Computed values

Task: estimate the r2SCAN meta-GGA result for RhPuF6 (R-3).
Answer: formation energy relative to the convex hull 120 meV/atom, cohesive energy 4.66 eV per atom, ρ_calc 6.34 g/cc and SOC-corrected formation energy -2.904 eV per atom

Task: estimate the DFT (PBEsol) result for HfSnSi2O8 (P2/m, no. 10).
Answer: wavenumber of the lowest-lying optical phonon at the Brillouin zone centre (negative if imaginary) 111.6 cm-1, mean clamped-ion dielectric constant 4.258 and orientationally averaged refractive index in the long-wavelength limit 2.064

Q: What does r²SCAN with HSE06 band edges give for Au on Si's site in diamond cubic Si (Fd-3m)?
A: The zero-phonon line energy E_ZPL for capture of an electron by the defect with charge +1 is 0.70 eV, the Franck-Condon shift dFC for capture of an electron by a center of charge +1 is 0.13 eV, the ⟨ħω⟩ (e⁻ capture, initial q = +1) is 36 meV, the lower bound on the Huang–Rhys factor S for electron capture in charge state +1 is 3.7, the classical ΔEb for nonradiative electron capture at charge +1 is 0.60 eV and the emission peak energy for radiative electron capture in charge state +1 is 0.56 eV.

Task: estimate the r2SCAN meta-GGA result for LaInAs2O8 (I-4, no. 82) (absolute temperature 600 K).
Answer: third-order force as a percentage of the second-order force for classical thermal displacements 20, percent of heat-carrying phonon scattering due to four-phonon processes 22 and 100 × κC/(κP + κC) 44